| crystal | space group | system | experiment | method | remark | work function [eV] |
|---|---|---|---|---|---|---|
| Hf3OsCu2 | P-3m1 | (10-11) surface | - | r²SCAN | - | 3.51 |
| ErPdZn | P-62m, No. 189 | (0001) facet, terminated by Er3Pd over Pd2Zn3 | - | r²SCAN | - | 3.36 |
| Zr5Sn3N | P63/mcm, No. 193 | (11-22) facet | - | r²SCAN | - | 3.77 |
| CeMnSi | P4/nmm, No. 129 | (001) facet | - | r²SCAN | - | 2.44 |
| LaAg2Zn | R-3m | (10-10) surface, 7.9 Å film | - | HSE | doubtful: the cells may differ in a second way, such as a distortion that only some of them made, so their differences needn't come from the stated change | 3.20 |
| Zr | P63/mmc | (10-10) surface, ending in Zr over 2 Zr | Zr (phase not stated): work function 4.1 eV (polycrystal, Richardson value with fitted prefactor, thermionic emission) | r²SCAN | - | 3.85 |
| SrCa2LaIr | P4/mmm, No. 123 | (001) facet, terminated by SrLa over Ca2Ir | - | r²SCAN | - | 2.67 |
| CoV | P63/mmc, No. 194 | (10-10) facet, 8.1 Å thick | - | GGA-PBEsol | - | 4.55 |
| V5Ge3 | P63/mcm, No. 193 | (0001) facet, terminated by 2 V over V3Ge3 | - | r²SCAN | - | 3.44 |
| Tb4RuTe | Pnma, No. 62 | (001) facet | - | r²SCAN | - | 3.04 |
| Mg2InGa2 | P4/mbm, No. 127 | (110) facet, terminated by Mg over 2 In | - | r²SCAN | - | 3.84 |
| ScPtSn | P-62c, No. 190 | (0001) facet, terminated by Sc3Pt over Pt | - | r²SCAN | - | 3.13 |
| VRu4Ge3 | I4/mmm | (100) surface, 10.6 Å film | - | r2SCAN+D3(BJ)-ATM | - | 4.71 |
| V5Mn4Os | P4/mmm, No. 123 | (215) facet | - | r²SCAN | - | 3.96 |
| Mo4Co2C | Fd-3m, No. 227 | (110) facet, terminated by Co over 2 Mo | - | r²SCAN | - | 4.28 |
| Zr4AlC2 | Cmcm | (023) surface | - | r²SCAN | - | 3.55 |